Computed values

orthorhombic SrCa2PdO5 (Immm, no. 71) by DFT-r2SCAN => Pugh's ductility index (B/G) 1.98, longitudinal sound velocity 6.64 km/s, shear sound velocity 3.65 km/s, average speed of sound 4.07 km/s, Debye characteristic temperature 509 K, minimum lattice thermal conductivity 1.4 W/m-K
hexagonal CrTa4S8 (P63/mmc, no. 194) by DFT-r2SCAN => average Cr Bader charge 1.34 e, average Ta Bader charge 1.68 e, average S Bader charge -1.01 e
Hf2TiSiO8 (I-4m2) by DFT (LDA) => atomic volume 11 Å³ per atom
rhombohedral B5P3Sb2 (R3m, no. 160), +2% biaxial strain in the (0001) plane by DFT-PBEsol => lowest ω_opt(Γ) (< 0 if imaginary) 79.42 cm⁻¹
trigonal LaScMoO6 (P312, no. 149) by DFT-r2SCAN => frequency of the strongest Raman-active phonon 769 cm⁻¹, integrated intensity of the strongest Raman line as a percentage of the total 36, absolute Raman efficiency of the dominant peak 520 ×10⁻⁹ per cm per sr, total Raman scattering efficiency 1500 ×10⁻⁹ per cm per sr, isotropic average of the electronic dielectric tensor 4.76
orthorhombic TaFeB3 (Cmcm, no. 63) by DFT-r2SCAN => logarithmic derivative of the magnetic moment with respect to volume 3.68, inverse volume compressibility 267 GPa
orthorhombic La2PtCuZn4 (Amm2, no. 38) by DFT-r2SCAN => unscreened free-electron (Drude) plasma energy 3.42 eV, smallest eigenvalue of the unscreened plasma frequency tensor 2.89 eV, energy of the lowest plasmon mode 12.58 eV, −ε_1/ε_2 at 633 nm 0.08, total solar absorptance of an opaque surface 39 %, T_lum (film thickness 10 nm) 20 %
hexagonal Mg2Ni3Si (P63/mmc, no. 194) by DFT-r2SCAN => formation enthalpy -0.4 eV per atom
trigonal Cs3Sr2SnBr9 (P-3m1, no. 164) by DFT-HSE06 => computed band gap 4.1 eV
rhombohedral Ti2ZnGa3 (R-3m, no. 166) by vdW-DF2 => formation enthalpy -0.1 eV per atom
tetragonal Ca4As2O(001)/cubic Si(111) by r²SCAN+rVV10 with HSE06 band edges => valence band offset (Ca4As2O relative to Si) -0.807 eV, conduction band offset (Ca4As2O relative to Si) -0.0634 eV
orthorhombic Nd2Cu2Cd (Cmmm, no. 65), (1 1 0)-oriented surface, 4.0 Å film by DFT-PBEsol => near-E_F spin polarization 84.86 %, maximum local spin moment 3.481 μ_B
monoclinic Cs4ON10 (C2, no. 5) by r²SCAN+rVV10 => atomic volume 21 Å³ per atom
tetragonal La2ScPd4Ga3 (P-4m2, no. 115) by DFT-r2SCAN => R at λ = 450 nm 42 %, R at λ = 550 nm 54 %, R at λ = 633 nm 54 %, R at λ = 650 nm 54 %
monoclinic Na3Cd2AsO6 (C2/m, no. 12), Mo_As defect by DFT-HSE06 (remark: further charges may be stable) => (+/0) defect level above the top of the valence band 1.96 eV, (+/0) defect level below the bottom of the conduction band 1.01 eV
tetragonal Ti3Ag2 (I4/mmm, no. 139) by DFT-HSE06 => N(E) within ~0.2 eV of E_F 0.749 states/eV per atom
monoclinic lutetium oxide (C2/m, no. 12) by DFT-r2SCAN => E above hull 43 meV per atom, atomization energy per atom 7.25 eV per atom, theoretical density 10.28 g/cc [lab value: Lu2O3 (cubic, Ia-3): density = 9.42 g/cm³ (293 K)]
tetragonal MnGaRhO6 (P42nm, no. 102) by r²SCAN+U => Mn 3d PDOS at E_F (states/eV/Mn atom) 0.004, Ga 4s PDOS at E_F (states/eV/Ga atom) 0.00, Ga 4p PDOS at E_F (states/eV/Ga atom) 0.002, Rh 4d PDOS at E_F (states/eV/Rh atom) 0.063, O 2p PDOS at E_F (states/eV/O atom) 0.025
wurtzite aluminum nitride (P63mc, no. 186), free holes by r²SCAN+SOC => Seebeck coefficient (1e+18 cm⁻³ doping, 900 K) 745 μV K⁻¹, Seebeck coefficient (1e+19 cm⁻³ doping, 900 K) 547 μV K⁻¹, Seebeck coefficient (1e+20 cm⁻³ doping, 900 K) 353 μV K⁻¹, Seebeck coefficient (1e+21 cm⁻³ doping, 900 K) 194 μV K⁻¹
Fe3Si on InGaP2(001) by r²SCAN with HSE06 band edges (remark: this method failed a lab check: a barrier's change between two contacts on one III–V crystal; this method failed a lab check: a barrier's change between two nitrides or other such compounds on Si or Ge) => φ_Bn 0.61 eV, φ_Bp 1.12 eV
monoclinic ordered HfS1.5Se0.5 (Cm, no. 8) by optB86b-vdW => computed band gap 1.0 eV
rhombohedral Sm2Co15Ga2 (R-3m, no. 166) by DFT-r2SCAN => modulus of rigidity (G) 57.1 GPa, Young's modulus (Y) 153 GPa, Poisson ratio 0.34, theoretical density 8.87 g/cc, inverse volume compressibility 157 GPa, universal elastic anisotropy index 0.62
Li5La5Si4N12 (P-4b2), Cr on Li's site, site 2c at 0 0.5 0, in the growth that favours it most by r²SCAN with HSE06 band edges => energy of formation for net charge +5 with the electron chemical potential at the VBM -4.48 eV, energy of formation for net charge +4 with the electron chemical potential at the VBM -4.45 eV, energy of formation for net charge +3 with the electron chemical potential at the VBM -4.15 eV, energy of formation for net charge +2 with the electron chemical potential at the VBM -2.92 eV, energy of formation for net charge +1 with the electron chemical potential at the VBM -1.15 eV, energy of formation for net charge 0 with the electron chemical potential at the VBM 1.26 eV
trigonal dimolybdenum carbide (P-31m, no. 162) by DFT-r2SCAN => average atomic basin volume of molybdenum from Bader analysis 14.0 Å^3, average atomic basin volume of carbon from Bader analysis 9.2 Å^3
NiGa on 3C-SiC(110) by DFT-r2SCAN => specific interfacial energy 1.88 J m⁻²
amorphous 36.1In2O3–51.7SnO2–12.2GeO2 (mol%) by r²SCAN with HSE06's shift (remark: a learned potential made the glass) => refractive index n at λ = 633 nm 2.067
orthorhombic SnSi5 (Cmc21, no. 36) by DFT-r2SCAN => formation enthalpy 0.2 eV per atom
trigonal Li2ZnSe2 (P3m1, no. 156) by DFT-r2SCAN => r2SCAN-calculated gap in the absence of spin-orbit effects 2.06 eV
Pnma Sr2Si(010) on P-3m1 BaMg2Bi2(0001) by r²SCAN+rVV10 with HSE06 band edges => conduction band offset (Sr2Si relative to BaMg2Bi2) 0.15 eV
C8H16Br2CuN8O2 (P21/c) by DFT-HSE06 => computed smallest direct gap 3.16 eV
rhombohedral silver chromium diselenide (R3m, no. 160) by r²SCAN shifted to the HSE06 gap => ordinary-ray index of refraction at a wavelength of 589 nm 4.15, index of refraction along c at a wavelength of 589 nm 4.06
tetragonal CaPt2InGe (P4/nmm, no. 129) by DFT-r2SCAN => density of states at the Fermi level with spin-orbit coupling 0.50 per eV per atom